Crystal & Symmetry & Theory & Result \\
\hline
C₁₂H₁₀O₁₆Tb₂ & P1̄ & r2SCAN+rVV10 & stiffness coefficient c45 6.8 GPa; stiffness coefficient c46 2.0 GPa; stiffness coefficient c56 6.8 GPa \\
GaLa₆Sn₂ & P6̄2m & r²SCAN & stiffness coefficient c11 68.3 GPa; stiffness coefficient c12 31.6 GPa; stiffness coefficient c13 34.6 GPa; stiffness coefficient c33 66.8 GPa; stiffness coefficient c44 23.2 GPa \\
Cs2YbBr2F2 & I4/mmm & r2SCAN+rVV10 & stiffness coefficient c11 58.6 GPa; stiffness coefficient c12 32.8 GPa; stiffness coefficient c13 6.4 GPa; stiffness coefficient c33 46.4 GPa; stiffness coefficient c44 5.2 GPa; stiffness coefficient c66 32.4 GPa \\
Fe₃O₈Te & P2 & r2SCAN+U & stiffness coefficient c46 29.3 GPa \\
MgSe₂ & Pnnm & r²SCAN & stiffness coefficient c44 17.5 GPa; stiffness coefficient c55 19.0 GPa; stiffness coefficient c66 43.1 GPa \\
C8H5LiO4 & P21/c & r2SCAN+rVV10 & stiffness coefficient c44 15.4 GPa; stiffness coefficient c55 13.3 GPa; stiffness coefficient c66 23.8 GPa; stiffness coefficient c15 12.4 GPa; stiffness coefficient c25 5.3 GPa; stiffness coefficient c35 6.2 GPa \\
Ti & P6₃/mmc & r²SCAN & stiffness coefficient c11 177 GPa; stiffness coefficient c12 109 GPa; stiffness coefficient c13 58.2 GPa; stiffness coefficient c33 177 GPa; stiffness coefficient c44 44.4 GPa \\
ordered Ta₁.₈Nb₀.₂O₅ & I4̄ & r²SCAN & stiffness coefficient c16 -55.1 GPa \\
BaAs3 & C2/m & r2SCAN+rVV10 & stiffness coefficient c44 20.2 GPa; stiffness coefficient c55 30.1 GPa; stiffness coefficient c66 32.2 GPa; stiffness coefficient c15 -0.2 GPa; stiffness coefficient c25 -2.3 GPa; stiffness coefficient c35 1.7 GPa \\
AuOTi₃ & Cmcm & r²SCAN & stiffness coefficient c11 272 GPa; stiffness coefficient c12 128 GPa; stiffness coefficient c13 120 GPa; stiffness coefficient c22 255 GPa; stiffness coefficient c23 131 GPa; stiffness coefficient c33 307 GPa \\
C₁₁H₁₁N₅O₄ & P1̄ & r2SCAN+rVV10 & stiffness coefficient c45 3.6 GPa; stiffness coefficient c46 3.1 GPa; stiffness coefficient c56 1.9 GPa \\
Y4CS2 & Cmmm & r²SCAN & stiffness coefficient c11 126 GPa; stiffness coefficient c12 48.7 GPa; stiffness coefficient c13 60.9 GPa; stiffness coefficient c22 167 GPa; stiffness coefficient c23 29.4 GPa; stiffness coefficient c33 171 GPa \\
In₃La₂Pd₂ & C2/m & r²SCAN & stiffness coefficient c11 103 GPa; stiffness coefficient c12 65.2 GPa; stiffness coefficient c13 59.4 GPa; stiffness coefficient c22 113 GPa; stiffness coefficient c23 68.5 GPa; stiffness coefficient c33 89.9 GPa \\
VS3 & P21/m & r2SCAN+rVV10 & stiffness coefficient c44 21.7 GPa; stiffness coefficient c55 7.2 GPa; stiffness coefficient c66 32.2 GPa; stiffness coefficient c15 -0.5 GPa; stiffness coefficient c25 0.7 GPa; stiffness coefficient c35 1.0 GPa \\
Ni₃Se₂Te₂V & Cmm2 & r²SCAN & stiffness coefficient c44 19.0 GPa; stiffness coefficient c55 22.8 GPa; stiffness coefficient c66 24.1 GPa \\
BaFe2(PO4)2 & P1 & r2SCAN+U & stiffness coefficient c44 35.4 GPa; stiffness coefficient c55 40.5 GPa; stiffness coefficient c66 49.9 GPa; stiffness coefficient c14 -6.2 GPa; stiffness coefficient c15 -0.5 GPa; stiffness coefficient c16 1.2 GPa \\